Calculated properties

Ca₂PbBr₆ in P3̄1m; r2SCAN+D3(BJ); bulk modulus B0: 16 GPa
Sc₂Fe₃Ir in R3̄m; r2SCAN; bulk modulus B0: 144 GPa
In₂Ga₃As₄Sb in R3m; PBEsol; bulk modulus B0: 57 GPa
Cs₂KAsF₆ in Fm3̄m; r2SCAN; bulk modulus B0: 37 GPa